Compound  Symmetry  Theory  Result
ordered Rb$_{0.5}$Na$_{0.5}$SnBr$_3$  No. 146  r²SCAN+rVV10  electron mass (in the ab plane) 0.88 m_e; electron mass (along c) 0.49 m_e
iron gallium vanadium oxide FeGa$_2$VO$_6$  No. 15  r²SCAN+U  electron mass (along c) 2.1 m_e; electron mass (along b) 30 m_e
C2H6CdO6  P21/c  r²SCAN+rVV10  electron mass (at 13° from c) 1.9 m_e; electron mass (at 13° from the normal to the bc plane) 2.6 m_e; electron mass (along b) 10 m_e
Pb2PaBr8  C2/m  r²SCAN+rVV10  electron mass (along b) 18 m_e; electron mass (at 8° from c) 41 m_e
ordered CsLi$_2$Sb$_{0.5}$As$_{0.5}$  No. 25  r²SCAN+rVV10  electron mass (along b) 0.25 m_e; electron mass (along c) 0.27 m_e; electron mass (along a) 0.40 m_e
Sc$_3$(SeO$_3$)$_4$F  No. 173  DFT-r2SCAN  electron mass (in the ab plane) 12 m_e; electron mass (along c) 8.3 m_e
lithium silver chloride LiAg$_5$Cl$_6$  No. 12  DFT-r2SCAN  electron mass (at 6° from [10−1]) 0.33 m_e; electron mass (across that direction) 0.32 m_e
C$_{11}$H$_{12}$N$_2$O$_2$  No. 2  r²SCAN+rVV10  electron mass (at 11° from [011]) 29 m_e
C$_6$H$_{12}$N$_2$S$_4$  No. 12  r²SCAN+rVV10  electron mass (at 19° from the normal to the bc plane) 0.60 m_e; electron mass (at 19° from c) 0.92 m_e; electron mass (along b) 2.1 m_e
C$_{30}$H$_{34}$  No. 2  r²SCAN+rVV10  electron mass (at 13° from [011]) 1.2 m_e; electron mass (at 13° from [01−1]) 4.6 m_e; electron mass (at 5° from the normal to the bc plane) 25 m_e
Sr$_2$SbI  No. 166  r²SCAN+rVV10  electron mass (in the ab plane) 0.39 m_e; electron mass (along c) 0.40 m_e
Pb3Po2Br2  C2/m  r²SCAN+rVV10  electron mass (along b) 0.12 m_e; electron mass (at 4° from a) 0.25 m_e; electron mass (at 4° from the normal to the ab plane) 0.74 m_e